Computed values

Crystal  Space group  System  Theory  (+1/-1) thermodynamic transition level above the valence band edge [eV]  (+1/-1) thermodynamic transition level below the conduction band edge [eV]
Li8Ta2O9  P-1  interstitial H  HSE06 hybrid DFT  3.56  2.01